[PBE+D3(BJ)] BiSbTe3, sheet (remark: doubtful): electron affinity = 4.26 eV